Calculated properties

Compound	Symmetry	System	Method	Remark	Result
Ni2SiO4	Pnma	at 600 K	r²SCAN+U	-	lattice thermal conductivity 6.0 W/(m K); isotopically pure lattice thermal conductivity 6.1 W/(m K); lattice thermal conductivity in 100 nm grains 4.4 W/(m K); lattice thermal diffusivity 1.6 mm²/s; isochoric heat capacity 3.65 MJ/(m³ K); heat capacity weighted anharmonic linewidth percent of frequency 2.8
InAl3P4	#215	-	r2SCAN	signs depend on the cell's orientation	ions' part of the Pockels coefficient (r41) 0.39 pm/V
Pr3UO6Cl3	#176	-	r2SCAN	-	rms displacement at 298 K (Pr, c) 0.077 Å; rms displacement at 298 K (Pr, perpendicular to c) 0.080 Å; rms displacement at 298 K (U, c) 0.055 Å; rms displacement at 298 K (U, perpendicular to c) 0.072 Å; rms displacement at 298 K (O, c) 0.081 Å; rms displacement at 298 K (O, perpendicular to c) 0.089 Å
TaNbMoP3	#8	(010) facet, 9.8-Å-thick slab	AM05	doubtful: it includes the strain energy of another functional's geometry	surface energy 2.72 J/m²
Hg11TcTe4S8	#1	-	r²SCAN+rVV10	-	bulk modulus 52 GPa
La4Cu3Ge	Pmm2	+2.4% biaxial strain in the (001) plane, other dimensions held	PET-MAD-S 1.6 (machine-learned potential)	-	lowest optical phonon at the zone centre (negative if imaginary) 42.93 cm⁻¹
MnGaSbS	#160	-	HSE06	not the ground state	magnetic moment 1.25 μB per atom
CdI2-type VI2	P-3m1	at 600 K	r²SCAN+U+rVV10	-	median speed (heat carriers along the worst direction) 0.76 km/s; median lifetime (heat carriers along the worst direction) 11 ps
CsCeCdSe3	Cmcm	-	BLYP	-	spin moment of Ce 1.02 μB
Rb2HgPdI6	#139	-	r²SCAN+rVV10	-	volume 40.0 Å³ per atom
tetragonal boropollucite CsSi2BO6	-	-	r2SCAN	-	shear modulus 56 GPa; Young's modulus 140 GPa
V2MnFeIr2Al2	#115	-	r2SCAN	-	elastic constant (C11) 397 GPa; elastic constant (C12) 122 GPa; elastic constant (C13) 163 GPa; elastic constant (C33) 368 GPa; elastic constant (C44) 138 GPa; elastic constant (C66) 94.0 GPa